1. Li4ReO5 (space group #2): r2SCAN conduction-band effective mass 4.10 m_e